Task: estimate the PET-MAD-S 1.6 (machine-learned potential) result for Sc3ZnS [Cmcm, no. 63].
Answer: unit-cell volume (20 atoms) 406.7 Å³

Q: What does CHGNet 0.3.0+D3(BJ) (machine-learned potential) give for HfVI6 [C2/m, no. 12]?
A: The volume of the unit cell (16 atoms) is 542.0 Å³ and the volume per atom is 33.88 Å³.

Q: What does DFT-r2SCAN give for TlZr2AsS2 [P-3m1, no. 164]?
A: The unit cell volume (6 atoms) is 138.3 Å³.

Q: What does MACE-MPA-0 (machine-learned potential) give for Pd3HfSe5 [R3, no. 146]?
A: The volume of the unit cell (hexagonal axes, 27 atoms) is 548.9 Å³.

Task: estimate the DFT-r2SCAN result for Ca5Te3SSe [Cm, no. 8].
Answer: volume of the unit cell 584.4 Å³, number of formula units Z 2 and volume per atom 29.22 Å³

Q: What does DFT-r2SCAN give for Co3InAl2 [P4/mmm, no. 123]?
A: The unit cell volume is 74.55 Å³ and the number of formula units Z is 1.

Q: What does PET-OMat-S (machine-learned potential) give for RuPt3 [Pm-3m, no. 221]?
A: The unit cell volume (4 atoms) is 60.64 Å³.

Task: estimate the DFT-r2SCAN result for HfZnGeSi [P4/nmm].
Answer: conventional cell volume (8 atoms) 130.6 Å³ and volume per atom 16.32 Å³

Q: What does DFT (LDA) give for MgZnSn2O6 [R3]?
A: The cell volume V (hexagonal axes) is 332.0 Å³ and the number of atoms in the cell is 30.

Task: estimate the r2SCAN+rVV10 result for La2Rh4SnSb3 [P-4m2, no. 115].
Answer: conventional cell volume (10 atoms) 214.7 Å³

Q: What does PET-OMat-S (machine-learned potential) give for PbSi2 [C2/m]?
A: The conventional cell volume is 316.5 Å³ and the number of formula units Z is 4.

Task: estimate the GFN1-xTB (tight binding) result for ordered Ge0.5Si2Sn0.5C2 [Imm2, no. 44].
Answer: volume of the conventional unit cell (20 atoms) 264.6 Å³

Q: What does r2SCAN+SOC give for LaYV2O8 [I-4m2]?
A: The conventional cell volume (Z = 2) is 341.9 Å³.

Q: What does LAK give for Pb4SnSe2Te3 [Imm2, no. 44]?
A: The volume of the unit cell (Z = 2) is 722.1 Å³.

Q: What does DFT-r2SCAN give for Zr3NbTi2Ge4 [Amm2, no. 38]?
A: The unit cell volume (Z = 2) is 357.9 Å³ and the volume per atom is 17.90 Å³.

Q: What does DFT (LDA) give for TaPt3 [Pm-3m, no. 221]?
A: The unit cell volume is 60.30 Å³ and the number of atoms in the cell is 4.

Task: estimate the DFT (LDA) result for B2 NiZn.
Answer: volume of the conventional unit cell (2 atoms) 22.25 Å³

Task: estimate the r2SCAN+rVV10 result for C12H13BrO3 [P21, no. 4].
Answer: unit cell volume 528.4 Å³ and number of atoms in the cell 58

Task: estimate the DFT-HSE06 result for Ca2Ta2O7 [Fd-3m, no. 227].
Answer: unit cell volume 1135 Å³, number of atoms in the cell 88 and volume per atom 12.90 Å³

Task: estimate the DFT-r2SCAN result for HfZrRhZn [P4mm, no. 99].
Answer: unit cell volume (Z = 1) 71.04 Å³

Q: What does DFT-r2SCAN give for Ru2PtPdNi4 [Pmm2]?
A: The conventional cell volume (Z = 1) is 100.0 Å³ and the volume per atom is 12.51 Å³.

Q: What does PET-OMAD-S (machine-learned potential) give for SnSi4Ge5 [Cm, no. 8]?
A: The volume of the conventional unit cell is 449.2 Å³ and the number of formula units Z is 2.

Task: estimate the SevenNet-0 (machine-learned potential) result for Zr3TiS8 [Amm2, no. 38].
Answer: volume of the conventional unit cell 478.8 Å³ and number of formula units Z 2

Task: estimate the DFT-r2SCAN result for Ti4Co7Ge4 [Fd-3m, no. 227].
Answer: volume of the conventional unit cell (120 atoms) 1522 Å³

Q: What does DFT-PBEsol give for UON [F-43m]?
A: The unit-cell volume (Z = 4) is 146.5 Å³.

Q: What does DFT-r2SCAN give for SiB2O5 [C2]?
A: The unit cell volume is 226.9 Å³ and the number of atoms in the cell is 16.

Task: estimate the DFT-PBEsol result for ZnSb2 [Immm, no. 71].
Answer: volume of the conventional unit cell 288.3 Å³ and number of atoms in the cell 12

Task: estimate the PET-OMat-S (machine-learned potential) result for Ti3WSi8 [Cm, no. 8].
Answer: cell volume 343.4 Å³ and number of formula units Z 2

Q: What does DFT-PBEsol give for ZrFeS2 [Pmma, no. 51] (remark: not the ground state)?
A: The unit-cell volume is 123.7 Å³, the number of formula units Z is 2 and the volume per atom is 15.46 Å³.

Q: What does DFT-PBEsol give for MgMn3AuSn [R3m, no. 160] (remark: not the ground state; doubtful)?
A: The volume of the unit cell (hexagonal axes, 18 atoms) is 264.6 Å³.

Task: estimate the WC result for ZnO2 [Pa-3].
Answer: unit-cell volume (12 atoms) 115.9 Å³

Task: estimate the PET-OMAD-S (machine-learned potential) result for NaCl-type NaH.
Answer: cell volume V 110.3 Å³ and number of atoms in the cell 8